PBE predicts that orthorhombic Os2WB (Pnma) has a total magnetic moment of 0.00 μB/formula unit.